DFT results

compound & symmetry & case & method & remark & substitution energy [eV] \\
\hline
Al$_{3}$GaAs$_{4}$ & No. 160 & point defect Sn$_{Al}$ (site 4 of 6), on 1 of 18 sublattice sites & PET-OMat-S (machine-learned potential) & - & 1.25 \\
rhombohedral barium titanium oxide & No. 160 & point defect Pb$_{Ti}$, on 1 of 7 sublattice sites & DFT (PBEsol) & - & 7.47 \\
GaHg$_{2}$CuSe$_{4}$ & No. 121 & point defect Sb$_{Hg}$, on 1 of 8 sublattice sites & DFT (PBEsol) & - & 1.51 \\
Pd2Au7 & P-31m & In substituting for Au (next to 6 Au and 6 Pd), 1 in 21 & HSE06 hybrid DFT & doubtful & -1.49 \\
Ga2Ti2O7 & P21/c & Cd substituting for Ga, 1 in 8 & MACE-MPA-0 (machine-learned potential) & - & 2.50 \\
IrO2 & Pa-3 & Ti substituting for Ir, 1 in 16 & BLYP & doubtful: it includes the strain energy of another functional's geometry & -6.59 \\
Pd2CuSn & P4/mmm & Bi substituting for Sn, 1 in 8 & HSE06 hybrid DFT & doubtful: it includes the strain energy of another functional's geometry & 1.25 \\
ZnAg$_{4}$Sr & No. 156 & point defect Y$_{Sr}$, on 1 of 9 sublattice sites & r2SCAN+SOC & - & 0.27 \\
PdRhSe3 & R-3 & Sc substituting for Rh, 1 in 6 & WC & doubtful: it includes the strain energy of another functional's geometry & -2.58 \\
NiHfSi$_{2}$ & No. 129 & point defect Co$_{Ni}$, on 1 of 8 sublattice sites & r2SCAN+rVV10 & doubtful: it includes the strain energy of another functional's geometry & 0.08 \\
barium hydride nitride & No. 160 & point defect P$_{N}$, on 1 of 7 sublattice sites & r2SCAN meta-GGA & doubtful & -0.46 \\
Ag$_{2}$Au & No. 70 & point defect Cu$_{Ag}$ (next to 8 Ag and 4 Au), on 1 of 16 sublattice sites & PET-OMAD-S (machine-learned potential) & - & 0.25 \\
AlNb$_{2}$TaB$_{8}$ & No. 191 & point defect W$_{Ta}$, on 1 of 4 sublattice sites & HSE06 hybrid DFT & - & 1.96 \\
AlIn$_{3}$N$_{3}$As & No. 6 & point defect Te$_{As}$, on 1 of 4 sublattice sites & MACE-MPA-0 (machine-learned potential) & - & 0.43 \\
Ba5TaN4F2 & Cm & S substituting for N (4-fold site), 1 in 12 & PET-OMat-S (machine-learned potential) & - & -0.58 \\
NiPdGe & No. 129 & point defect Cd$_{Ni}$, on 1 of 8 sublattice sites & DFT (PBEsol) & - & 2.50 \\
AuPt$_{5}$Mg$_{6}$ & No. 10 & point defect Sn$_{Mg}$ (next to 2 Au, 4 Mg and 6 Pt), on 1 of 12 sublattice sites & SOGGA11 & doubtful: it includes the strain energy of another functional's geometry & 0.71 \\
Sn5Ge2Si5 & P1 & Pb substituting for Sn (site 1 of 5), 1 in 10 & TM & doubtful: it includes the strain energy of another functional's geometry & 0.80 \\
B2 AlIr & - & point defect Li$_{Ir}$, on 1 of 16 sublattice sites & AM05 & doubtful: it includes the strain energy of another functional's geometry & 0.86 \\
TlInBr3 & R3 & Al substituting for Tl (site 1 of 2), 1 in 6 & LAK & doubtful: it includes the strain energy of another functional's geometry & 2.33 \\
Ru$_{2}$CaP$_{2}$ & No. 139 & point defect Mg$_{Ca}$, on 1 of 5 sublattice sites & r2SCAN meta-GGA & - & 1.64 \\
ZnCd$_{3}$SSe$_{3}$ & No. 38 & point defect Cu$_{Zn}$, on 1 of 4 sublattice sites & r2SCAN+D3(BJ) & - & 1.91 \\
CoPt2Al & P4/mmm & Cd substituting for Al, 1 in 8 & r2SCAN meta-GGA & doubtful: the cells may be in different spin or electronic states, so their differences needn't come from the stated change & 1.54 \\
CuNa$_{5}$O$_{2}$S & No. 123 & point defect Ag$_{Cu}$, on 1 of 4 sublattice sites & vdW-DF2 & - & 0.86 \\